## NiIrSb in P63/mmc, #194
r²SCAN results
volume of the unit cell: 89.34 Å³
number of formula units Z: 2

## ScCo4B4 in P42/nmc, #137
r²SCAN results
volume of the unit cell: 164.7 Å³
number of atoms in the cell: 18

## C18H14O2Se2 in P-1, #2
SevenNet-l3i5+D3(BJ) (machine-learned potential) results
volume of the unit cell: 393.5 Å³
number of atoms in the cell: 36

## Cs4Au2PAs in Amm2, #38
r²SCAN results
volume of the unit cell: 577.6 Å³
number of formula units Z: 2

## MgAuO2 in R-3m, #166
r²SCAN results
volume of the unit cell (hexagonal axes, Z = 3): 145.3 Å³
volume per atom: 12.11 Å³

## OsRhPt7Au in Pm, #6
r²SCAN results
volume of the unit cell: 152.5 Å³
number of formula units Z: 1
volume per atom: 15.25 Å³

## TiMoN2 in P-3m1
revPBE results
volume of the unit cell: 40.16 Å³
number of atoms in the cell: 4
volume per atom: 10.04 Å³

## ScZrSi2Bi2 in P4mm, #99
SG4 results
volume of the unit cell (Z = 1): 126.5 Å³

## CsAlTe2 in C2/c, #15
HSE results
volume of the unit cell (16 atoms): 685.6 Å³

## Au2ZnGa3 in P-4m2, #115
PET-OMAD-S (machine-learned potential) results
volume of the unit cell (6 atoms): 110.3 Å³

## SrZn2Ga in R-3m, #166
PET-OMAD-S (machine-learned potential) results
volume of the unit cell (hexagonal axes, Z = 3): 263.6 Å³

## PtAg in P-6m2, #187
vdW-DF3-opt1 results
volume of the unit cell: 31.81 Å³
number of atoms in the cell: 2
volume per atom: 15.91 Å³

## Ag2CdGeSe3Te in Amm2, #38
r²SCAN results
volume of the unit cell: 896.3 Å³
number of formula units Z: 4
volume per atom: 28.01 Å³

## USbS in P4/nmm, #129
GGA-PBEsol results
volume of the unit cell (6 atoms): 131.4 Å³

## MgSnPSb in I212121, #24
r²SCAN results
volume of the unit cell (Z = 4): 470.3 Å³

## TiP in P63/mmc, #194
PET-OMat-S (machine-learned potential) results
volume of the unit cell (Z = 4): 123.9 Å³
volume per atom: 15.48 Å³

## MoTeO6 in R-3
r2SCAN+rVV10 results
volume of the unit cell (hexagonal axes): 282.2 Å³
number of atoms in the cell: 24
volume per atom: 11.76 Å³

## Au2MnGeS4 in I-42m, #121
MACE-MPA-0 (machine-learned potential) results
volume of the unit cell (Z = 2): 346.0 Å³

## Nb2C in P-3m1, #164
GGA-PBEsol results
volume of the unit cell (3 atoms): 41.37 Å³

## NaLi2AcP2 in P-3m1, #164
MACE-MPA-0 (machine-learned potential) results
volume of the unit cell (6 atoms): 123.2 Å³

## PtBi3 in Im-3
r²SCAN results
volume of the unit cell: 971.8 Å³
number of atoms in the cell: 32
volume per atom: 30.37 Å³

## KBa2InBr6 in R3
MACE-MPA-0 (machine-learned potential) results
volume of the unit cell (hexagonal axes): 1337 Å³
number of formula units Z: 3
volume per atom: 44.57 Å³

## K2LiSbCl6 in Fm-3m
GGA-PBEsol results
volume of the unit cell (40 atoms): 1068 Å³

## zinc-blende FeN in F-43m
GGA-PBE results
volume of the unit cell: 75.28 Å³
number of formula units Z: 4
volume per atom: 9.410 Å³

## Ga3Al2AsSb4 in Imm2, #44
HSE results
volume of the unit cell: 556.0 Å³
number of formula units Z: 2
volume per atom: 27.80 Å³

## YAl in Pm-3m
r2SCAN+SOC results
volume of the unit cell (2 atoms): 46.75 Å³

## Cu12Sb4S13 in I-43m
B3LYP results
volume of the unit cell: 1199 Å³
number of formula units Z: 2

## Ti3VO8 in P-4m2, #115
MACE-MPA-0 (machine-learned potential) results
volume of the unit cell (12 atoms): 140.8 Å³

## Sr6As3I2Cl in C2/m
MACE-MPA-0 (machine-learned potential) results
volume of the unit cell (Z = 2): 843.3 Å³
volume per atom: 35.14 Å³

## WMoSe4 in Cm
HSE06+D3(BJ) results
volume of the unit cell (12 atoms): 226.7 Å³

## orthorhombic BiSbSe3 in Pnma, #62
r2SCAN+rVV10 results
volume of the unit cell (20 atoms): 560.2 Å³
volume per atom: 28.01 Å³

## KAgPuBr5 in C2/c, #15
r2SCAN+rVV10 results
volume of the unit cell: 1095 Å³
number of atoms in the cell: 32